Computed values

crystal, symmetry, system, theory, remark, Seebeck coefficient at 600 K (doping 1e+18 per cm³) [μV/K], Seebeck coefficient at 600 K (doping 1e+19 per cm³) [μV/K], Seebeck coefficient at 600 K (doping 1e+20 per cm³) [μV/K]
Ba2OP2Sr2, I4/mmm, CB electrons, r²SCAN+SOC, "The undoped crystal's own electrons and holes change the coefficient by 10 μV/K or more up to 10¹⁸ per cm³ at 900 K, and the second set's often at heavier doping and lower temperature too. Those values hang on the gap, and on giving electrons and holes the same relaxation time. r2SCAN usually makes a gap too narrow. HSE06 gives these bands a gap of 1.19 eV", -451, -258, -101